## hexagonal La2Cu9Ni3As7 (P-6)
PBE results
cell volume (21 atoms): 334.9 Å³

## barium monoferrite (BaFe2S4) (I4/m)
PBE results
unit cell volume (14 atoms): 313.7 Å³
volume per atom: 22.41 Å³

## L10 NiFe (P4/mmm)
MACE-MPA-0 (machine-learned potential) results
unit-cell volume: 22.77 Å³
number of atoms in the cell: 2

## ZrNbCN (P3m1)
PBE results
unit cell volume (Z = 1): 46.89 Å³
volume per atom: 11.72 Å³

## cubic Cs4K3RbTe4 (P-43m)
PBEsol results
volume of the conventional unit cell: 620.4 Å³
number of formula units Z: 1

## monoclinic Ru4Ni3 (C2/m)
PET-OMat-S (machine-learned potential) results
cell volume V: 175.8 Å³
number of atoms in the cell: 14

## tetragonal ordered Ca0.5Ba0.5ZrO3 (P4/mmm)
PBEsol results
cell volume V: 142.3 Å³
number of atoms in the cell: 10
volume per atom: 14.23 Å³

## rhombohedral Ge2Si3 (R-3m)
GFN1-xTB (tight binding) results
unit cell volume (hexagonal axes): 686.6 Å³
number of formula units Z: 6